First-principles data

compound	space group	theory	result
LaSmO2Te	P3m1, No. 156	DFT-HSE06	unit cell volume (5 atoms) 106.6 Å³
BiSb24As7S48	Cm, No. 8	DFT-r2SCAN	unit cell volume (160 atoms) 4075 Å³
Ga5As4Sb	R3m	DFT-HSE06	volume of the unit cell (hexagonal axes, 30 atoms) 723.0 Å³
RuRh	C2, No. 5	DFT-r2SCAN	unit-cell volume (12 atoms) 163.7 Å³
LiBiPCl	Pmn2_1, No. 31	PET-MAD-S 1.6 (machine-learned potential)	volume of the conventional unit cell 192.5 Å³; number of formula units Z 2; volume per atom 24.06 Å³
Bi2Te	P-3m1	r²SCAN+rVV10	unit cell volume (Z = 3) 316.3 Å³
ScTaO4 (scandium tantalate)	I4_1/a, No. 88	r²SCANh	unit-cell volume 566.4 Å³; number of formula units Z 8
LiMgOF	P-6m2, No. 187	DFT-r2SCAN	unit cell volume (4 atoms) 41.44 Å³; volume per atom 10.36 Å³
TiNbGe2Si2	C2, No. 5	DFT-PBEsol	cell volume V (Z = 2) 178.8 Å³
SrRh2Sn2	I4/mmm, No. 139	DFT-PBEsol	volume of the conventional unit cell 221.0 Å³; number of atoms in the cell 10
rutile-type zirconium dioxide	P4_2/mnm, No. 136	SevenNet-l3i5 (machine-learned potential)	conventional cell volume (6 atoms) 79.99 Å³
Hf3Zr3FeGa2	P-62m, No. 189	DFT-r2SCAN	volume of the conventional unit cell (Z = 1) 175.3 Å³
La2BiSb2	Immm, No. 71	DFT-PBEsol	conventional cell volume (10 atoms) 306.8 Å³
InAl3N4	Cm	DFT-r2SCAN	cell volume V (16 atoms) 185.6 Å³; volume per atom 11.60 Å³
CaAgGe	P6_3/mmc, No. 194	r²SCAN+SOC	volume of the conventional unit cell 130.6 Å³; number of atoms in the cell 6
BeZn2S3	Imm2, No. 44	PET-OMat-S (machine-learned potential)	unit cell volume (Z = 2) 217.5 Å³
Gd3Sc3TeO12	R3, No. 146	DFT-PBEsol	cell volume V (hexagonal axes, Z = 3) 716.2 Å³
TiO2 (titania)	Pnma, No. 62	DFT-PBEsol	unit cell volume (12 atoms) 198.2 Å³
AlIn2GaAsP3	Cm	GFN1-xTB (tight binding)	conventional cell volume (16 atoms) 382.2 Å³
PbSnSeTe	P4/mmm	vdW-DF-cx	volume of the conventional unit cell 124.1 Å³; number of formula units Z 1
In2AlGaTe4	I-42m, No. 121	DFT-r2SCAN	unit-cell volume 499.6 Å³; number of atoms in the cell 16
HgGa2Se4	P-42m	PET-OMat-S (machine-learned potential)	unit cell volume (7 atoms) 190.3 Å³; volume per atom 27.18 Å³
Sr3GdMn4O12	Pm	PBE+U	cell volume (20 atoms) 233.6 Å³; volume per atom 11.68 Å³
Al3O3(BO3)	P-1, No. 2	DFT-HSE06	unit cell volume (Z = 2) 179.0 Å³